Computed values

compound; space group; case; theory; result
Zr6FeCd5; Immm; at 6 GPa; LDA; density of states within about 0.4 eV of the Fermi level 0.786 states/eV per atom
Ru₅YZr₄; No. 123; Sc substituting for Y (Sc(Y)), 1 in 4; r²SCAN; density of states within about 0.4 eV of the Fermi level 0.281 states/eV per atom
AuPdZn₁₀; No. 12; -; LDA; density of states within about 0.4 eV of the Fermi level 0.223 states/eV per atom
Ti3Pt5; P4/mmm; neutral Pt vacancy (next to 2 Pt and 8 Ti), 32-atom cell; r²SCAN; density of states within about 0.4 eV of the Fermi level 0.513 states/eV per atom
Al₃AsSb₂; No. 63; -; OFR2; "density of states within about 0.4 eV of the Fermi level 0.315 states/eV per atom; energy of mixing from AlAs and AlSb in the P63/mmc structure 13.06 meV/atom"
AlCo₂Si₂; No. 164; Ga substituting for Co (Ga(Co)), 1 in 12; r²SCAN; density of states within about 0.4 eV of the Fermi level 0.217 states/eV per atom
Mo₃S₆Te₂Ti; No. 156; +3% biaxial strain in the (0001) plane, other dimensions held; rVV10; "density of states within about 0.4 eV of the Fermi level 0.272 states/eV per atom; energy relative to the unstrained cell 22.90 meV/atom; mean in-plane stress, positive in tension 5.532 GPa"
titanium monosulfide (TiS); No. 187; -; SOGGA; density of states within about 0.4 eV of the Fermi level 0.335 states/eV per atom
Au₂Cu₄PdSn₅; No. 156; neutral Sn-on-Cu antisite defect (Sn(Cu)) (site 1 of 4), 36-atom cell; HSE; density of states within about 0.4 eV of the Fermi level 0.330 states/eV per atom
CCd₂; No. 225; -; TASK; density of states within about 0.4 eV of the Fermi level 0.087 states/eV per atom
Pt₂Si₃; No. 116; -; LDA; density of states within about 0.4 eV of the Fermi level 0.414 states/eV per atom
Ba₃O₆V₂; No. 139; -; GGA-PBEsol; "density of states within about 0.4 eV of the Fermi level 0.458 states/eV per atom; spin polarisation near the Fermi level 60.17 %"
AgAuIn₃PdY₃; No. 143; -; HSE12; density of states within about 0.4 eV of the Fermi level 0.335 states/eV per atom
MnTa₃; No. 223; neutral vacancy on the Mn sublattice (V(Mn)), 32-atom cell; AM05; density of states within about 0.4 eV of the Fermi level 1.028 states/eV per atom
AuIn₃La₃Pt₂; No. 189; -; v2-sregTM; density of states within about 0.4 eV of the Fermi level 0.609 states/eV per atom
IrOSc₃; No. 63; Se substituting for O (Se(O)), 1 in 6; HISS; density of states within about 0.4 eV of the Fermi level 0.448 states/eV per atom
CrV₄; No. 166; neutral vacancy on the Cr sublattice (v(Cr)), 35-atom cell; HSE; density of states within about 0.4 eV of the Fermi level 0.960 states/eV per atom
Ge₃Np; No. 123; -; GGA-PBEsol; "density of states within about 0.4 eV of the Fermi level 1.367 states/eV per atom; largest spin moment on one atom 2.971 μB"
Se₆Te₄Zr₅; No. 164; +0.5% biaxial strain in the (0001) plane; r²SCAN; density of states within about 0.4 eV of the Fermi level 0.232 states/eV per atom
NbCu2CoAl2; Pmma; -2% uniaxial strain along [010]; LDA; "density of states within about 0.4 eV of the Fermi level 0.527 states/eV per atom; energy relative to the unstrained cell 1.307 meV/atom; uniaxial stress, positive in tension -1.924 GPa"
FeMn₂Ni₄Pd₄Pt; No. 1; -; WC; "density of states within about 0.4 eV of the Fermi level 0.808 states/eV per atom; spin polarisation near the Fermi level -28.10 %; largest spin moment on one atom 3.806 μB"
beta′-Mg₉Si₅; -; Mn substituting for Si (Mn(Si)) (site 3 of 3), 1 in 10; r²SCAN; "density of states within about 0.4 eV of the Fermi level 0.249 states/eV per atom; spin polarisation near the Fermi level -28.74 %; net spin moment of the cell 4.511 μB; largest spin moment on one atom 4.319 μB"
Co6Al7Ga; Pm; -; r2SCAN+rVV10; density of states within about 0.4 eV of the Fermi level 0.662 states/eV per atom
CSi₇; No. 8; -; MGGAC; density of states within about 0.4 eV of the Fermi level 0.032 states/eV per atom